r²SCAN+rVV10 run on monoclinic Cu2SiSe3(010)/cubic RbF(100) finished: work per unit area to separate the interface into two free surfaces = 0.16 J/m^2, minimum atom–atom distance between film and substrate = 3.49 angstrom, interface dipole = 0.12 eV
r²SCAN+rVV10 run on B1 ErAs(100)/orthorhombic FeP2(101) (remark: this method failed a lab check: work of separation) finished: work per unit area to separate the interface into two free surfaces = 1.80 J/m^2
r²SCAN+rVV10 run on tetragonal SnO2(110)/tetragonal InGaP2(100) [zincblende (110)], lattice match 3 finished: work per unit area to separate the interface into two free surfaces = 1.48 J/m^2, minimum atom–atom distance between film and substrate = 1.66 angstrom, interface dipole = 0.822 eV
r²SCAN+rVV10 run on hexagonal ZnO(11-20)/tetragonal TmOI(001) finished: work per unit area to separate the interface into two free surfaces = 0.47 J/m^2, minimum atom–atom distance between film and substrate = 3.01 angstrom, interface dipole = 0.98 eV
r²SCAN+rVV10 run on cubic BaZrO3(100)/orthorhombic SrZrO3(010) finished: work per unit area to separate the interface into two free surfaces = 2.82 J/m^2, minimum atom–atom distance between film and substrate = 2.08 angstrom, interface dipole = 1.38 eV
r²SCAN+rVV10 run on rhombohedral Y6WO12(10-11)/orthorhombic SrCO3(100) finished: work per unit area to separate the interface into two free surfaces = 0.979 J/m^2, minimum atom–atom distance between film and substrate = 2.27 angstrom, interface dipole = -0.0525 eV
r²SCAN+rVV10 run on tetragonal NbPd3(001)/orthorhombic CaZrO3(010) (remark: this method failed a lab check: work of separation) finished: work per unit area to separate the interface into two free surfaces = 2.73 J/m^2
r²SCAN+rVV10 run on tetragonal Ir3Si(001)/hexagonal CdSe(11-20) (remark: this method failed a lab check: work of separation) finished: work per unit area to separate the interface into two free surfaces = 2.28 J/m^2
r²SCAN+rVV10 run on Sn-terminated CaSnO3(010)/Pt(001) interface (remark: this method failed a lab check: a work of adhesion's change between two substrates) finished: reversible work per unit area to separate the interface into two free surfaces = 2.17 J/m^2, W_ad (capped at 2γ_metal) = 2.17 J/m^2, Young contact angle θ_Y = 97 deg
r²SCAN+rVV10 run on layered boron nitride-structured BN(0001)/Tl(0001) interface (remark: this method failed its lab check) finished: reversible work per unit area to separate the interface into two free surfaces = 0.36 J/m^2, W_ad (capped at 2γ_metal) = 0.36 J/m^2, Young contact angle θ_Y = 104 deg
r²SCAN+rVV10 run on face-centered cubic Au(111)/wolframite-type ZnWO4(010) (remark: this method failed a lab check: work of separation) finished: work per unit area to separate the interface into two free surfaces = 0.594 J/m^2
r²SCAN+rVV10 run on cubic ZrO2(110)/orthorhombic YAlO3(100) finished: work per unit area to separate the interface into two free surfaces = 2.28 J/m^2, minimum atom–atom distance between film and substrate = 2.11 angstrom, interface dipole = -0.06 eV
r²SCAN+rVV10 run on orthorhombic MgGeN2(010)/kesterite-type Cu2ZnSnS4(100) finished: work per unit area to separate the interface into two free surfaces = 1.14 J/m^2, minimum atom–atom distance between film and substrate = 1.70 angstrom, interface dipole = -0.86 eV
r²SCAN+rVV10 run on tetragonal Sr2ZnN2(110)/InSe(0001) [P63/mmc] finished: work per unit area to separate the interface into two free surfaces = 0.39 J/m^2, minimum atom–atom distance between film and substrate = 3.26 angstrom, interface dipole = -0.85 eV
r²SCAN+rVV10 run on rhombohedral Ti5Al2C3(0001)/rutile-type RuO2(101) finished: work per unit area to separate the interface into two free surfaces = 5.50 J/m^2, minimum atom–atom distance between film and substrate = 1.91 angstrom, CPD = -0.526 eV
r²SCAN+rVV10 run on cubic BaMoO3(111)/MAX-phase V2GaC(0001) finished: work per unit area to separate the interface into two free surfaces = 3.03 J/m^2, minimum atom–atom distance between film and substrate = 2.57 angstrom, CPD = -0.98 eV